Simulation summary

1. TaTiC2 [P4/nmm, tetragonal], superlattice, 2/2 stacking: GGA-PBEsol resistivity from phonons at 300 K (in the basal plane) 13.05 μΩ cm, resistivity from phonons at 300 K (along c) 30.60 μΩ cm, electron-phonon coupling constant λ 0.397, electrons' mean free path at 300 K 8.115 nm
2. Hf2TiN3 [P-3m1, trigonal], at the lattice parameters of Hf2TiC3: GGA-PBEsol resistivity from phonons at 300 K (in the basal plane) 27.14 μΩ cm, resistivity from phonons at 300 K (along c) 26.86 μΩ cm, electron-phonon coupling constant λ 0.940, electrons' mean free path at 300 K 3.191 nm
3. L10 titanium aluminide: GGA-PBEsol resistivity from phonons at 300 K (in the basal plane) 16.65 μΩ cm, resistivity from phonons at 300 K (along c) 30.88 μΩ cm, electron-phonon coupling constant λ 0.435, electrons' mean free path at 300 K 5.133 nm; vs observed: TiAl (phase not stated): resistivity = 48.5 μΩ cm (fused sample)
4. Nb4Al2CN [P-3m1]: GGA-PBEsol (remark: doubtful) resistivity from phonons at 300 K (in the basal plane) 21.79 μΩ cm, resistivity from phonons at 300 K (along c) 131.3 μΩ cm, electron-phonon coupling constant λ 0.610, electrons' mean free path at 300 K 6.273 nm
5. AlB2-type titanium diboride, +2% (0001) biaxial strain: GGA-PBEsol (remark: doubtful) resistivity from phonons at 300 K (in the basal plane) 6.881 μΩ cm, resistivity from phonons at 300 K (along c) 7.710 μΩ cm, electron-phonon coupling constant λ 0.093; vs observed: unstrained TiB2 (P6/mmm): resistivity = 9 μΩ cm (298 K, probably sintered sample), resistivity = 6.5 μΩ cm (single crystal, along c, 293 K)
6. NbTiCN [P3m1], on the lattice of NbWCN: GGA-PBEsol (remark: doubtful) resistivity from phonons at 300 K (in the basal plane) 71.65 μΩ cm, resistivity from phonons at 300 K (along c) 155.5 μΩ cm, electron-phonon coupling constant λ 1.123, electrons' mean free path at 300 K 1.318 nm
7. TiRu2Al [P4/mmm, tetragonal]: GGA-PBEsol resistivity from phonons at 300 K (in the basal plane) 12.82 μΩ cm, resistivity from phonons at 300 K (along c) 7.877 μΩ cm, electron-phonon coupling constant λ 0.287, electrons' mean free path at 300 K 10.40 nm
8. NbWCN [P3m1, trigonal]: r²SCAN (remark: doubtful) resistivity from phonons at 300 K (in the basal plane) 23.01 μΩ cm, resistivity from phonons at 300 K (along c) 32.16 μΩ cm, electron-phonon coupling constant λ 0.097, electrons' mean free path at 300 K 26.10 nm
9. AlAg [P3m1, trigonal]: GGA-PBEsol resistivity from phonons at 300 K (in the basal plane) 8.740 μΩ cm, resistivity from phonons at 300 K (along c) 9.541 μΩ cm, electron-phonon coupling constant λ 0.418, electrons' mean free path at 300 K 14.53 nm
10. beryllium (Be) [P63/mmc, hexagonal], pressurized to 5 GPa: GGA-PBEsol (remark: doubtful) resistivity from phonons at 300 K (in the basal plane) 2.796 μΩ cm; vs observed: Be (α, hcp, P63/mmc) at ambient pressure: resistivity = 3.13 μΩ cm (in the basal plane, 298 K)
11. HfWSi [P3m1, trigonal]: GGA-PBEsol (remark: doubtful) resistivity from phonons at 300 K (in the basal plane) 56.87 μΩ cm, resistivity from phonons at 300 K (along c) 113.9 μΩ cm, electron-phonon coupling constant λ 0.706, electrons' mean free path at 300 K 3.458 nm
12. fcc aluminum, -0.75% (001) biaxial strain: GGA-PBEsol (remark: doubtful: the k-mesh, or the interpolation on it, may be too coarse) resistivity from phonons at 300 K (in the basal plane) 2.263 μΩ cm, resistivity from phonons at 300 K (along c) 2.240 μΩ cm, electron-phonon coupling constant λ 0.394, electrons' mean free path at 300 K 24.02 nm; vs observed: unstrained Al (Fm-3m): resistivity = 2.8 μΩ cm (bulk), electron–phonon coupling constant = 0.38 (by McMillan's formula); unstrained Al (fcc, Fm-3m): resistivity = 2.7 μΩ cm (298 K)